Formula & Symmetry & Theory & Result \\
\hline
C15 LaOs₂ & Fd3̄m & r2SCAN & total magnetic moment per atom 0.00 Bohr magnetons per atom \\
Y₂MgAl₃ & R3̄m & PBEsol & calculated density 3.74 g/cc; D(E_F) 0.68 per eV per atom \\